Calculated properties

With r²SCAN+rVV10, we obtain for tungsten mercury silicide (W₁₀Hg₃Si₁₆) (space group I4/mmm) a magnetic moment per formula unit of 0.00 μB.
With r2SCAN, we obtain for Co8Si (space group I4/mmm) a net moment of 13.85 μB per formula unit.
Calculations on titanium vanadium nitride (TiVN) (space group P4/nmm) with r2SCAN yield a net moment of 0.00 μB/formula unit.
Calculations on Sc4NiAlSi4 (space group Pmmn) with r2SCAN yield a magnetic moment of 0.00 μB per formula unit.
With HSE06+D3, we obtain for kesterite-type Cu₂ZnGeS₄ a net moment of 0.00 μB/formula unit.
With r2SCAN, we obtain for the Mn-Fe-Al compound Mn₄Fe₃Al (space group Pmmm) (remark: the magnetic order is undecided) a total magnetic moment of 0.00 μB/formula unit.
Calculations on Pb2V4O9F2 (space group C2/m) with PBE+U yield a net magnetic moment of 0.00 μB per formula unit.
Calculations on the Ta-Tc-Fe-Ru compound TaTcFeRu (space group F-43m) with r2SCAN yield a magnetic moment of 4.11 μB per formula unit.
With r2SCAN, we obtain for LiMgAl₃Si₉O₂₄ (space group R3) a total magnetic moment of 0.00 μB per formula unit.
Calculations on BaNi2Si2 (space group Cmcm) with r2SCAN yield a total spin moment per formula unit of 0.00 μB.
With r²SCAN+U, we obtain for rock-salt CoO a magnetic moment of 0.00 μB per formula unit.
With r2SCAN, we obtain for Co2Hf2NbN5 (space group P21/m) (remark: the magnetic order is undecided) a magnetic moment per formula unit of 0.31 μB.
With r2SCAN, we obtain for Ba₄PbMo₅O₁₀F₂₀ (space group P1) a magnetic moment per formula unit of 0.00 μB.
With r2SCAN, we obtain for MnFe2PtNi2 (space group P2/m) (remark: another spin order may be lower) a total magnetic moment of 11.00 μB per formula unit.
With r²SCAN+rVV10, we obtain for lead tungsten molybdenum oxide (Pb₂WMoO₈) (space group I-4) a net magnetic moment of 0.00 μB/formula unit.
Calculations on RuAsSe (space group P2₁/c) with r²SCAN+rVV10 yield a magnetic moment of 0.00 μB/formula unit.
Calculations on EuAgSeF (space group P4/nmm) with SOGGA yield a magnetic moment per formula unit of 6.96 μB.
With PBEsol, we obtain for CoNiCu4 (space group P4/mmm) (remark: another spin order may be lower) a net magnetic moment of 1.63 μB/formula unit.
With LDA, we obtain for Fe3Pt2Ni3 (space group P-4m2) (remark: another spin order may be lower) a total magnetic moment of 10.88 μB/formula unit.
With r2SCAN, we obtain for orthorhombic SmCrO₃ (remark: 4f moments left out) a magnetic moment of 0.00 μB per formula unit.
Calculations on sodium manganese bismuth oxide (Na₃Mn₂BiO₆) (space group C2) with rMS-RPBEl yield a magnetic moment per formula unit of 0.00 μB.
Calculations on barium selenide (BaSe₂) (space group P3₁21) with r²SCAN+rVV10 yield a total spin moment of 0.00 μB/formula unit.
Calculations on AgMnS2 (space group P63/mmc) with PBEsol+SOC (remark: other calculations of this phase find no net moment) yield a total magnetic moment per formula unit of 2.09 μB.
With r2SCAN, we obtain for the Ni-Rh-Pd compound Ni₂RhPd (space group Pmmm) a net moment of 3.06 μB/formula unit.
With r²SCAN+rVV10, we obtain for LiNpSn2Cl8 (space group P-1) a net moment per formula unit of 4.00 μB.
With r2SCAN, we obtain for sodium phosphide (NaP) (space group P2₁2₁2₁) a magnetic moment of 0.00 μB/formula unit.
Calculations on lanthanum silver magnesium selenide (LaAgMgSe₃) (space group R3m) with r²SCAN+rVV10 yield a magnetic moment per formula unit of 0.00 μB.
With r2SCAN, we obtain for Rb2CaV4O12 (space group I-4) a net magnetic moment of 0.00 μB per formula unit.
With rev-vdW-DF2, we obtain for Ba₃PbCl₄F₄ (space group P4mm) a magnetic moment of 0.00 μB per formula unit.
With PBEsol, we obtain for zirconium niobium silicide (ZrNbSi) (space group I4/mmm) a total spin moment per formula unit of 0.00 μB.
Calculations on magnesium palladium silicide (MgPd₂Si) (space group Cmcm) with r²SCAN+rVV10 yield a magnetic moment of 0.00 μB/formula unit.
Calculations on tin zirconium molybdenum sulfide (Sn₂ZrMo₂S₁₀) (space group P-3m1) with r2SCAN yield a magnetic moment per formula unit of 0.30 μB.